Simulation summary

Formula, Symmetry, Functional, Formation enthalpy [eV atom⁻¹]
NaZn2(HPO4)(PO4), P-1, r2SCAN+rVV10, -2.15
Y9In3O2, P-3m1, r2SCAN meta-GGA, -1.21
Ba2SrNpS6, P2_1/c, r2SCAN+rVV10, -1.99
Ti4W5, P-3m1, PET-OMat-S (machine-learned potential), 0.02